{"formula": "AgAuGeO2", "sg": "C2/c, no. 15", "case": "constrained to the AgAuSnO2 lattice", "xc": "GGA-PBEsol", "m_e* [m0]": 0.62}
{"formula": "CsAt", "sg": "Pm-3m", "xc": "r2SCAN+rVV10", "m_e* [m0]": 0.25}
{"formula": "Cs4CuP2Cl12", "sg": "C2/m", "xc": "r2SCAN+rVV10", "m_e* [m0]": 7.00}
{"formula": "NaPdGaO4", "sg": "Imma, no. 74", "xc": "r²SCAN", "m_e* [m0]": 0.80}
{"formula": "YRhH6", "sg": "R-3m, no. 166", "xc": "PBEsol+U+SOC", "m_e* [m0]": 0.51}
{"formula": "Sr2TmTaO6", "sg": "P21/c, no. 14", "xc": "r²SCAN", "m_e* [m0]": 0.92}
{"formula": "PbTiGe2O7", "sg": "C2, no. 5", "case": "constrained to the CaTiGe2O7 lattice", "xc": "GGA-PBEsol", "remark": "doubtful", "m_e* [m0]": 2.98}
{"formula": "Pb2Lu2O5", "sg": "P4/mmm, no. 123", "xc": "mBJ", "m_e* [m0]": 0.36}
{"formula": "Sr3Bi2Se6", "sg": "R-3m, no. 166", "case": "ε_[1-100] = +2.4%, uniaxial", "xc": "rev-vdW-DF2", "m_e* [m0]": 0.23}
{"formula": "rutile germanium(IV) oxide", "sg": "P42/mnm, no. 136", "xc": "DFT-LDA", "m_e* [m0]": 0.24}
{"formula": "TaOsSb", "sg": "F-43m, no. 216", "xc": "r²SCAN", "m_e* [m0]": 0.32}
{"formula": "ordered In0.25Ga0.75P", "sg": "P3m1, no. 156", "xc": "rev-vdW-DF2", "m_e* [m0]": 0.13}
{"formula": "CuGaCl4", "sg": "I-4, no. 82", "xc": "PBEsol+U", "m_e* [m0]": 0.51}
{"formula": "TlCuPO4", "sg": "C2/c, no. 15", "xc": "r²SCAN", "m_e* [m0]": 11.00}
{"formula": "TiSSe", "sg": "I212121, no. 24", "case": "ε_[010] = +1%, uniaxial", "xc": "GFN1-xTB (tight binding)", "remark": "doubtful: it relaxed to a cell whose proportions differ from the given one's by over 8%", "m_e* [m0]": 2.92}
{"formula": "Cd3GeS3Te", "sg": "Amm2", "case": "-4.5% biaxial strain in the (001) plane, other dimensions held", "xc": "HLE17", "m_e* [m0]": 0.35}
{"formula": "KScS2", "sg": "P-3m1, no. 164", "xc": "HISS", "m_e* [m0]": 0.73}
{"formula": "K3Ga2(PO4)3", "sg": "Pna21, no. 33", "xc": "r²SCAN", "m_e* [m0]": 0.57}
{"formula": "RbCrSe2", "sg": "C2/c, no. 15", "xc": "r²SCAN", "remark": "doubtful", "m_e* [m0]": 1.50}
{"formula": "C24H37AuCl4O10", "sg": "P-1, no. 2", "xc": "r2SCAN+rVV10", "m_e* [m0]": 0.95}
{"formula": "Hf2PdS6", "sg": "P-1, no. 2", "xc": "DFT-LDA", "m_e* [m0]": 0.53}
{"formula": "C4H8N10O8", "sg": "P-1, no. 2", "case": "external pressure of 3 GPa", "xc": "r2SCAN+D3(BJ)", "remark": "doubtful", "m_e* [m0]": 4.10}
{"formula": "Ta3TeBr7", "sg": "Cm, no. 8", "xc": "r2SCAN+rVV10", "m_e* [m0]": 2.90}
{"formula": "Cu2InO4", "sg": "I41/a", "xc": "r²SCAN", "m_e* [m0]": 1.40}
{"formula": "Rb2NiMnCl6", "sg": "R-3m", "xc": "r2SCAN+U+rVV10", "m_e* [m0]": 2.00}
{"formula": "BeZnS2", "sg": "Cm, no. 8", "xc": "GGA-PBEsol", "m_e* [m0]": 0.40}
{"formula": "MgIn2ZrN4", "sg": "Pmm2, no. 25", "xc": "DFT-LDA", "m_e* [m0]": 0.11}
{"formula": "Re2P5", "sg": "P-1", "xc": "r²SCAN", "m_e* [m0]": 2.20}
{"formula": "PtHgF6", "sg": "R-3", "xc": "r2SCAN+rVV10", "m_e* [m0]": 2.18}
{"formula": "La4Ni3PtBi4", "sg": "P-43m, no. 215", "xc": "mTASK", "m_e* [m0]": 0.05}
{"formula": "PtTiO4", "sg": "I41md, no. 109", "xc": "r²SCAN", "m_e* [m0]": 1.10}
{"formula": "C31H26N2O4S2", "sg": "P1", "xc": "r2SCAN+rVV10", "m_e* [m0]": 4.50}